First-principles data

La3Ag (Imm2) / DFT-r2SCAN / bulk modulus B0: 34 GPa
mcconnellite (CuCrO2) / r2SCAN+U / total magnetic moment per atom: 0.00 μ_B/atom
ZnGaON (Pca2_1), gallium-site magnesium (Mg_Ga) / r2SCAN with HSE06 band edges (remark: further charges may be stable) / number of unpaired electrons in the 0 charge state: 1 / number of unpaired electrons in the -1 charge state: 0.00
ZrS2 (R-3m), missing zirconium atom (v_Zr), in the growth that favours it most / r2SCAN+rVV10 with HSE06 band edges (remark: further charges may be stable) / energy of defect formation with the Fermi level at the gap centre: 3.36 eV
Pr4NS3Cl3 (P6_3mc) / DFT-r2SCAN / constant-volume specific heat (Cv, 298 K): 0.323 J g⁻¹ K⁻¹
CsEuAsS3 (P2_1/c), at 300 K / r2SCAN+rVV10 / phonon frequency below which 50% of the heat is carried: 26 cm-1 / phonon frequency below which 90% of the heat is carried: 80 cm-1
La2Pt4ZnSi3 (P-4m2) / DFT-r2SCAN / D(EF): 0.49 per eV per atom
Ta2WMn (Pmma) / DFT-r2SCAN / real part of the dielectric constant at a wavelength of 633 nm: 5.4 / absorptive part ε2 of the complex permittivity for 633 nm light: 26
TiAl2 (Cmmm) / DFT-r2SCAN / 1D u_rms(Ti) at 0 K: 0.041 Å / 1D u_rms(Al) at 0 K: 0.049 Å
PtAs (P6_3/mmc) / PET-OMat-S (machine-learned potential) / c44: 4.42 GPa / Poisson's ratio (Voigt–Reuss–Hill average): 0.445
SrO(110)/Pt3Sn(111) interface / r2SCAN+rVV10 with HSE06 band edges / electron injection barrier: 2.06 eV
Cs5NpSe6 (C2/m) / r2SCAN+rVV10 / Np spin moment magnitude (with SOC): 1.92 μB / Se spin moment magnitude (with SOC): 0.21 μB
SrNi3Ge2 (C2/m) / DFT-r2SCAN / number of 3d electrons per nickel atom in filled states: 8.9 / nickel 3d band centre (filled states only, Fermi level at zero): -1.95 eV / number of 4s electrons per germanium atom in filled states: 1.6 / germanium 4s band centre (filled states only, Fermi level at zero): -9.10 eV / number of 4p electrons per germanium atom in filled states: 3.3 / germanium 4p band centre (filled states only, Fermi level at zero): -3.32 eV
ZnIn2SeS3 (P1) / r2SCAN+rVV10 / Vzz(Zn): 0.87 ×10²¹ V/m² / asymmetry parameter of the electric field gradient at Zn: 0.28 / magnitude of the Zn quadrupole coupling constant: 2.58 MHz / Zn NQR frequency ν_NQR (highest line): 0.763 MHz / Vzz(Se): -17.2 ×10²¹ V/m² / asymmetry parameter of the electric field gradient at Se: 0.36
Ti2GaN MAX phase / TASK / density of states N(E) averaged over approximately EF ± 0.2 eV: 0.369 states/eV per atom
Ag(100) on PtGeSe(010) / r2SCAN+rVV10 with HSE06 band edges (remark: this method failed a lab check: a barrier's change between two metals on one substrate) / electron injection barrier: 0.27 eV / hole injection barrier: 0.63 eV
MgZnSeS (P3m1), Se vacancy / r2SCAN with HSE06 band edges (remark: further charges may be stable) / number of unpaired electrons in the +2 charge state: 0.00 / number of unpaired electrons in the +1 charge state: 1 / number of unpaired electrons in the 0 charge state: 0.00
RbInS2 (C2/c), (110) slab, terminated by In over 2 S and S / r2SCAN+rVV10 / perpendicular relaxation of the outermost indium atoms away from the slab's central plane: -0.45 Å
ScHf5Ir6 (Immm) / DFT-r2SCAN / average partial charge on scandium by Bader partitioning: 1.57 e / average partial charge on hafnium by Bader partitioning: 1.76 e / average partial charge on iridium by Bader partitioning: -1.73 e
AgPtF5 (C2/c) / r2SCAN with spin–orbit coupling (remark: The undoped crystal's own electrons and holes change the coefficient by 10 μV/K or more up to 10²⁰ per cm³ at 600 K and up to 10²¹ at 900 K, and the second set's often at heavier doping and lower temperature too. Those values, of which some even have their sign reversed, hang on the gap, and on giving electrons and holes the same relaxation time. r2SCAN usually makes a gap too narrow. HSE06 gives these bands a gap of 1.82 eV; The holes are so heavy that they may hop rather than move in bands, which the calculation assumes) / intrinsic σ/τ along the most conductive axis at room temperature: 0.00057 ×10¹⁸ per Ω m s / intrinsic σ/τ along the most conductive axis at 600 K: 0.27 ×10¹⁸ per Ω m s / intrinsic σ/τ along the most conductive axis at 900 K: 2.5 ×10¹⁸ per Ω m s / undoped electrical conductivity normalised by relaxation time τ (second principal axis, 300 K): 0.00014 ×10¹⁸ per Ω m s / undoped electrical conductivity normalised by relaxation time τ (second principal axis, 600 K): 0.035 ×10¹⁸ per Ω m s / undoped electrical conductivity normalised by relaxation time τ (second principal axis, 900 K): 0.20 ×10¹⁸ per Ω m s
stannite Cu2ZnSiTe4 / HSE06 with spin–orbit coupling / undoped electrical conductivity over relaxation time at 600 K: 0.0011 ×10¹⁸ per Ω m s / undoped electrical conductivity over relaxation time at 900 K: 0.033 ×10¹⁸ per Ω m s
SrAl2(PO4)2F2 (P2_12_12_1), holes / r2SCAN with spin–orbit coupling (remark: The holes are so heavy that they may hop rather than move in bands, which the calculation assumes) / peak τ-scaled power factor σS²/τ at room temperature: 6.3 ×10¹⁰ W/(m K² s) / peak τ-scaled power factor σS²/τ at 600 K: 9.7 ×10¹⁰ W/(m K² s) / peak τ-scaled power factor σS²/τ at 900 K: 10 ×10¹⁰ W/(m K² s)
Ti3AuC (P2_1/m) / DFT-r2SCAN / mean Bader basin volume V_Bader of Ti: 11.6 Å^3 / mean Bader basin volume V_Bader of Au: 24.8 Å^3 / mean Bader basin volume V_Bader of C: 13.8 Å^3
rock salt MgO, aluminum interstitial (Al_i), in the growth that favours it most / r2SCAN with HSE06 band edges (remark: further charges may be stable) / energy of defect formation with the Fermi level at the gap centre: 5.90 eV
amorphous Si37Se63 / r2SCAN with HSE06's shift (remark: a learned potential made the glass; this method failed a lab check: Tauc gap, between like materials) / calculated band gap energy by the Tauc method: 2.407 eV
RuSnSb6 (C2/m) / r2SCAN+rVV10 / Ru 4d contribution to N(EF) in states per eV per Ru atom: 0.50 / Sn 5s contribution to N(EF) in states per eV per Sn atom: 0.15 / Sn 5p contribution to N(EF) in states per eV per Sn atom: 0.063 / Sb 5s contribution to N(EF) in states per eV per Sb atom: 0.039 / Sb 5p contribution to N(EF) in states per eV per Sb atom: 0.23
Ca2Ge (Pnma) / r2SCAN with spin–orbit coupling (remark: The undoped crystal's own electrons and holes change the coefficient by 10 μV/K or more up to 10¹⁸ per cm³ at 600 K and up to 10¹⁹ at 900 K, and the second set's often at heavier doping and lower temperature too. Those values, of which some even have their sign reversed, hang on the gap, and on giving electrons and holes the same relaxation time. r2SCAN usually makes a gap too narrow. HSE06 gives these bands a gap of 0.74 eV) / intrinsic c-axis thermopower at room temperature: -471 uV/K / intrinsic c-axis thermopower at 600 K: -335 uV/K / intrinsic c-axis thermopower at 900 K: -312 uV/K
Hf5Te4(110) on LaSF(001) / r2SCAN+rVV10 with HSE06 band edges (remark: this method failed a lab check: a barrier's change between two metals on one substrate) / electron injection barrier: -0.28 eV / hole injection barrier: 2.63 eV
LaY3Ge2Mo2O16 (C2) / TASK (remark: doubtful) / mh* (harmonic average over directions): 4.511 m₀
TlAs3O8 (P-3) / HSEsol / E_form: -1.21 eV per atom
BaF2(111)/Mo(110) interface / r2SCAN+rVV10 / equilibrium interface separation deq: 2.33 Å
PbSn2Po3 (Immm) / r2SCAN+rVV10 / average volume per atom: 34.7 Å^3/atom